Zr₃Ga (Pm3̄m) by r2SCAN => unit cell volume 81.92 Å³, number of formula units Z 1
rutile-type calcium chloride by PBEsol => unit cell volume 166.7 Å³, number of atoms in the cell 6
AgBSeS (Cc) by LDA => unit cell volume (Z = 4) 302.2 Å³
Ni3In (Pm-3m) by r2SCAN => unit cell volume 50.60 Å³, number of atoms in the cell 4